Computed values

1. cubic AlF6K2Li (space group Fm-3m, #225): r2SCAN+rVV10 calculated band gap 8.97 eV
2. tetragonal Zr2SnSb3 (zirconium tin antimonide) (space group P-4m2, #115): r2SCAN volume 24.2 Å³/atom
3. monoclinic MoSe2 (molybdenum selenide) (space group P21/m, #11), nanosheet, 3-layer stack: LDA cleavage energy 0.24 J/m2
4. Li2OsSi (space group R-3m): r2SCAN formation energy -0.32 eV/atom
5. trigonal CdAg2S2 (cadmium silver sulfide) (space group P-3m1, #164): vdW-DF-C09 volume 19.2 Å³/atom
6. orthorhombic NaCu2VSe4 (sodium copper vanadium selenide) (space group Ama2, #40): r2SCAN+rVV10 density 4.65 g/cm³, energy above competing phases 32 meV/atom, cohesive energy 3.83 eV/atom
7. V3F7 (space group C2/c): r2SCAN+rVV10 calculated least direct gap 0.17 eV
8. tetragonal Ca2Sb (calcium antimonide) (space group I4/mmm, #139), (1 0 1) slab: PBE surface energy 0.59 J/m2
9. monoclinic ordered In0.5Ga1.5AlAsN2 (space group Cm, #8): SevenNet-0 (machine-learned potential) shear modulus (Hill average) 28.83 GPa, Young's modulus (Hill average) 77.21 GPa, highest zone-centre vibration of the computed cell 599.7 cm⁻¹, energy of mixing from InGa3Al2N6 and InGa3Al2As6 in the Cm structure 284.0 meV/atom
10. monoclinic ordered Ge0.5Si0.5O2 (space group P21/c, #14), under uniaxial strain of +0.5% in the [010] direction: PBEsol longest distance from Ge to its first shell of neighbours 1.898 Å, mean transverse strain -0.156 %
11. rhombohedral F6NiPo (space group R-3, #148): r2SCAN+U calculated band gap 4.62 eV
12. orthorhombic C3Ge2Sn(0 1 0) surface (space group Imm2, #44), H-capped slab of thickness 10.0 Å: PBEsol surface energy relative to the bulk and H2 molecules -0.278 J/m²